Computed values

At the HSE06 level, In2Al2N3P (space group Cm) (+1% uniaxial strain along [001]) shows a calculated bandgap energy of 0.52 eV.

According to r2SCAN+rVV10, cubic CdNa6Br2Cl6 (space group No. 225) has a ⟨q_Bader⟩(Na) of 0.88 e, a ⟨q_Bader⟩(Cd) of 1.21 e, a ⟨q_Bader⟩(Br) of -0.85 e and a ⟨q_Bader⟩(Cl) of -0.80 e.

According to r2SCAN, monoclinic Be2ZnTe3 (space group No. 9) (at a temperature of 600 K) has a cubic-to-harmonic force ratio in percent at classical thermal displacements of 25, a four-phonon share of heat-carrying phonon scattering in per cent of 14 and a percentage contribution of tunneling to thermal conductivity of 2.

At the r2SCAN level, tetragonal Pd2Gd2O5 (space group No. 84) (at a temperature of 600 K) shows a phononic part of the thermal conductivity of 3.3 W/m·K, a kL (no isotope scattering) of 3.3 W/m·K, a κL at 100 nm grain size of 2.5 W/m·K, a lattice thermal diffusivity of 1.1 mm²/s, a constant-volume volumetric heat capacity ρc_v of 3.04 MJ/(m³ K) and a heat-capacity-weighted anharmonic linewidth-to-frequency ratio in percent of 3.2.

According to r2SCAN+U, cubic PuSb4O12 (space group No. 204) has an energy above the convex hull of 2 meV per atom and a theoretical density of 6.96 g/cm3.

According to r2SCAN with HSE06 band edges, the Vac_{F} defect in rutile magnesium difluoride (growth conditions most conducive to defect formation) has a defect formation energy at the valence band maximum (q = +1) of -5.42 eV, a defect formation energy at the valence band maximum (q = 0) of 1.54 eV and a defect formation energy at the valence band maximum (q = -1) of 9.83 eV.

According to r2SCAN, tetragonal Ni15NbSi4 (space group No. 123) has a Nb 4d orbital occupancy per atom of 4.4, a DOS-weighted average of E − EF over occupied Nb 4d states of -3.98 eV, a Ni 3d orbital occupancy per atom of 8.9, a DOS-weighted average of E − EF over occupied Ni 3d states of -2.37 eV, a Si 3p orbital occupancy per atom of 3.0 and a DOS-weighted average of E − EF over occupied Si 3p states of -5.22 eV.

According to r2SCAN, tetragonal Ru5Zr2HfSi2 (space group No. 127) has a Hf 5d partial density of states at the Fermi level per eV per Hf atom of 0.063, a Zr 4d partial density of states at the Fermi level per eV per Zr atom of 0.19, a Ru 4d partial density of states at the Fermi level per eV per Ru atom of 0.22 and a Si 3p partial density of states at the Fermi level per eV per Si atom of 0.068.